First-principles data

r²SCAN predicts that Al2Ir (Cmcm, no. 63) has a formation energy of -0.88 eV per atom.
r²SCAN predicts that Cd2OS (Cm, no. 8) has a mean on site force constant (Cd) of 115 N/m, a mean on site force constant (O) of 143 N/m and a mean on site force constant (S) of 125 N/m.
Measurements on AsSe (monoclinic, P21/c) find a density of 4.811 g/cm³. Measurements on AsSe (amorphous) find a Young's modulus of 12.96 GPa. r²SCAN+rVV10 predicts that AsSe (P-3m1) has a shear modulus of 25.3 GPa, a Young's modulus of 62.6 GPa, a Poisson ratio of 0.24, a density of 5.55 g/cm³, a hydrostatic bulk modulus of 31.2 GPa and a universal anisotropy index of 2.8.
r²SCAN predicts that CuPtRhTi (Pmmm, no. 47) has an interband ε2 (0.5 eV) of 15, an interband ε2 (0.75 eV) of 18, an interband ε2 (1 eV) of 21, an interband ε2 (1.25 eV) of 31, an interband ε2 (1.5 eV) of 41 and an interband ε2 (2 eV) of 52.
r²SCAN+rVV10 with HSE06 band edges gives the SmSI(0001)/SnO2(100) heterojunction (remark: 4f levels left out) a valence offset (film less substrate) of 2.35 eV and a conduction offset (film less substrate) of 2.67 eV.
HSE06 gives UAc2CeN4 (P2/m, no. 10) a sizes of the largest moments within atomic spheres (U) of 0.91 μB and a sizes of the largest moments within atomic spheres (Ce) of 0.86 μB.
r²SCAN+rVV10 gives C11H8ClN3O (P-1, no. 2) a distance to the next valence band of 0.06 eV.
r²SCAN+rVV10 gives Mo5Si3(100)/BaTe(100) a shortest distance across of 2.83 Å and an interface dipole of 1.82 eV.
rMS-RPBEl predicts that Au2Cu2In (C2/m) has a formation energy of -0.10 eV per atom.
r²SCAN gives Al3In5N4As4 (R3m, no. 160) a formation energy of -0.21 eV per atom.
r²SCAN+rVV10 shifted to the HSE06 gap predicts that trichloroethane (Pnma, no. 62) has a refractive index at long wavelengths of 1.66, an electronic permittivity of 2.75, a refractive index at 589 nm of 1.68, a birefringence at long wavelengths of 0.099, a birefringence at 589 nm of 0.106 and a Abbe number of 53.
r²SCAN predicts that NbTa7 (I4/mmm, no. 139) has a states at the Fermi level of 1.26 per eV per atom.
HSE06 with spin–orbit coupling predicts that Zn2Cu3Ca4P5 (P6_3/mmc, no. 194) has a undoped Seebeck coefficient (300 K) of 493 μV/K, a undoped Seebeck coefficient (600 K) of 256 μV/K and a undoped Seebeck coefficient (900 K) of 170 μV/K.
r²SCAN+rVV10 gives Cs5H2F3 (C2/m) an energy above hull of 34 meV/atom, a cohesive energy of 2.96 eV/atom and a density of 4.11 g/cm³.
r²SCAN+U+rVV10 gives W2CoCl10 (Cc, no. 9) a Curie temperature of 15 K, a mean field temperature of 74 K, a Curie Weiss temperature of -47 K and a magnon bandwidth of 34 meV.
r²SCAN predicts that Mg10CaLi2 (Fmmm, no. 69) has a formation energy of -0.03 eV per atom.